Computed values

Calculations on Au4AlSn5 in C2/m with r2SCAN meta-GGA yield an energy above the hull (EAH) of 126 meV per atom, an energy of cohesion of 3.40 eV per atom, a DOS at the Fermi level of 0.36 per eV per atom, a γ_bare of 8.5 mJ/(mol K²), a ρ_calc of 9.69 g/cm3 and a formation enthalpy with spin-orbit coupling of -0.054 eV per atom.